Calculations on pyrite-type manganese disulphide with LAK yield a C33 of 116 GPa, a C44 of 37.4 GPa and a C66 of 37.4 GPa.
Calculations on monoclinic perovskite bismuth manganese trioxide (#15) with r2SCAN+U yield a specific heat capacity at constant volume c_V (T = 298 K) of 0.328 J/g·K.